Computed values

compound, symmetry, system, theory, remark, result
cubic VTc (111)/rhombohedral NiBr2 (0001) junction, -, -, r²SCAN+rVV10, -, shortest interatomic distance across the interface 2.53 Å; interfacial dipole shift -0.78 eV
Mg3MnO2(BO3)2, "C2/m, No. 12", T = 600 K, r²SCAN+U, -, wavenumber below which vibrational modes carry 50% of the heat current 127 1/cm; wavenumber below which vibrational modes carry 90% of the heat current 306 1/cm
SrPbHgO2Cl2, "Cm, No. 8", -, DFT (r2SCAN), -, 11 component of the elastic stiffness tensor in Voigt notation 74.1 GPa; 12 component of the elastic stiffness tensor in Voigt notation 36.7 GPa; 13 component of the elastic stiffness tensor in Voigt notation 26.9 GPa; 22 component of the elastic stiffness tensor in Voigt notation 70.7 GPa; 23 component of the elastic stiffness tensor in Voigt notation 29.6 GPa; 33 component of the elastic stiffness tensor in Voigt notation 59.2 GPa
Ba3Sr2Au4Zn2, "P-3m1, No. 164", -, r²SCAN+rVV10, -, single-layer strain on separation from the parent crystal 0.0 %; bulk interlayer spacing 19.63 Å; shortest distance between atoms in adjacent layers 4.34 Å
Rb2LiUBr6, "Fm-3m, No. 225", -, r²SCAN+U shifted to the HSE06 gap, -, refractive index in the long-wavelength limit 1.79; electronic dielectric constant 3.19; real part of the complex refractive index at 589 nm 1.84; Abbe number 13; threshold energy for direct absorption of 1 per micrometer 2.91 eV; calculated absorption onset energy minus bandgap 0.09 eV
Al5N3PAs, "R3m, No. 160", under 5 GPa pressure, mBEEF, -, density of states within about 0.2 eV of the Fermi energy 0.115 states/eV per atom
SrCu2Al3, Cmcm, -, DFT (r2SCAN), -, Im ε_inter at ħω = 0.5 eV 36; Im ε_inter at ħω = 0.75 eV 22; Im ε_inter at ħω = 1 eV 26; Im ε_inter at ħω = 1.25 eV 34; Im ε_inter at ħω = 1.5 eV 32; Im ε_inter at ħω = 2 eV 26
Ca2VO4, Pbam, -, r²SCAN+U, -, calculated minimum direct band gap 1.67 eV
ordered Ba0.5Sr0.5O2, "Cmmm, No. 65", under biaxial strain of +1% in the (100) plane, hybrid DFT (HSE06), -, calculated energy band gap 4.24 eV
P2-NaCoO2, P63/mmc, +3% shear strain between [1-100] and [0001], DFT (PBEsol), doubtful, average electron effective mass 1.05 m₀
ordered Hf0.25Ti0.75O2, "Cm, No. 8", under biaxial strain of -2% in the (001) plane, DFT (PBEsol), -, mean atomic volume 11.8 Å^3/atom
Cs3Al2Sb3, "P2_1/m, No. 11", "substitutional C impurity at the Sb site (CSb), Wyckoff position 2e at (0.32, 0.25, 0.46)", hybrid DFT (HSE06), -, charge-state transition level (1-/1+) referenced to the VBM 0.52 eV; charge-state transition level (1-/1+) under the CBM 0.74 eV